Simulation summary

FeRh4ZnCd2 (space group P4/mmm, tetragonal) | HSE12 (remark: not the ground state) | total magnetic moment: 5.40 μB/formula unit
FeCr2Se4 (space group Fd-3m) | DFT-HSE06 | total magnetic moment: 2.00 μB/formula unit
Tl4Ag3AuTi2Te8 (space group P222) | r2SCAN+rVV10 | total magnetic moment: 0.00 μB/formula unit
Sr2Ca2Mn3TiO12 (space group Pm, monoclinic) | r2SCAN+U | total magnetic moment: 0.00 μB/formula unit
Cs2ScCrF6 (space group Fm-3m, cubic) | r2SCAN+U (remark: the magnetic order is undecided) | total magnetic moment: 5.0 μB/formula unit
MgCrF4 (space group Cc, monoclinic) | r2SCAN+U | total magnetic moment: 0.00 μB/formula unit
Ir16Ge19B (space group P1, triclinic) | DFT-r2SCAN | total magnetic moment: 0.00 μB/formula unit
Na3Pt (space group P63/mcm) | DFT-PBE | total magnetic moment: 0.00 μB/formula unit
Cr3Be3C (space group Fd-3m, cubic) | DFT-PBEsol | total magnetic moment: 0.00 μB/formula unit
GdCo2B6 (space group Immm, orthorhombic) | DFT-r2SCAN | total magnetic moment: 0.00 μB/formula unit
Ca6Cu5Si7 (space group P-62m, hexagonal) | DFT-r2SCAN | total magnetic moment: 0.00 μB/formula unit
BaSnO (space group P4/nmm, tetragonal) | r2SCAN+rVV10 | total magnetic moment: 0.00 μB/formula unit